compound; space group; method; remark; result
CuAl8; I4/mmm; GGA-PBEsol; -; "cell volume (Z = 2) 279.5 Å³; volume per atom 15.53 Å³"
10H-carborundum; P3m1; HSE06 hybrid DFT; -; "volume of the unit cell 205.2 Å³; number of atoms in the cell 20"
Ti3Sn2V(PO4)6; R3; r2SCAN+U; -; "unit cell volume (hexagonal axes) 1432 Å³; number of atoms in the cell 108"
Cr3Si-type NiV3; -; GGA-PBEsol; -; "conventional cell volume 98.00 Å³; number of formula units Z 2; volume per atom 12.25 Å³"
Au3Cu3In2Pd3Sn; P-1; PET-MAD-S 1.6 (machine-learned potential); -; "unit cell volume (12 atoms) 193.7 Å³; volume per atom 16.14 Å³"
rock-salt rubidium hydride; -; GGA-PBEsol; -; "unit cell volume 208.2 Å³; number of atoms in the cell 8"
MgZnSnO4; I-42d; r2SCAN meta-GGA; -; "volume of the unit cell 1282 Å³; number of atoms in the cell 112"
δ-YH2; Fm-3m; r2SCANh; -; "cell volume V 140.4 Å³; number of atoms in the cell 12"
trigonal Te; P3121; GGA-PBE; -; volume of the conventional unit cell (3 atoms) 105.2 Å³
Ag2Al3PdZr3; P-62m; HSEsol; -; "volume of the conventional unit cell 161.1 Å³; number of formula units Z 1"
In2Pd; Immm; DFT-LDA; -; "unit cell volume 112.8 Å³; number of formula units Z 2"
AgAu4Sb; P-6m2; PET-OMat-S (machine-learned potential); -; "unit cell volume 116.7 Å³; number of formula units Z 1"
ordered In0.4Al0.6P0.8Sb0.2; Imm2; GGA-PBEsol; -; cell volume V (20 atoms) 478.9 Å³
GeIr2Sm2; Immm; r2SCAN meta-GGA; -; unit-cell volume (10 atoms) 208.0 Å³
molybdenum dioxydibromide (MoO2Br2); Cc; vdW-DF2; -; unit cell volume (20 atoms) 480.0 Å³
BGa3In4Sb8; P3m1; PET-OMAD-S (machine-learned potential); -; volume of the unit cell (16 atoms) 478.1 Å³
Al4Co5Sn; P4/mmm; GGA-PBEsol; -; "unit cell volume 119.5 Å³; number of formula units Z 1"
MoNi4; I4/m; PET-OMat-S (machine-learned potential); -; "unit-cell volume 116.2 Å³; number of atoms in the cell 10"
Sr2TiMnO6; P4/mmm; DFT-LDA; not the ground state; "unit-cell volume (Z = 1) 110.2 Å³; volume per atom 11.02 Å³"
Ca3MgCu2; P4/mmm; BEEF-vdW; -; volume of the unit cell (6 atoms) 156.9 Å³
Sr3Ga3Ge2TaO14; P321; SevenNet-0+D3(BJ) (machine-learned potential); -; "cell volume 316.8 Å³; number of formula units Z 1; volume per atom 13.78 Å³"
CoNi3Ag2; P3m1; MACE-MPA-0 (machine-learned potential); -; "conventional cell volume 80.51 Å³; number of formula units Z 1"
Ca3NSb; Pm-3m; GGA-PBE; -; "cell volume 115.8 Å³; number of atoms in the cell 5"
BiInTe2; R-3m; GGA-PBEsol; -; unit-cell volume (hexagonal axes, 12 atoms) 386.1 Å³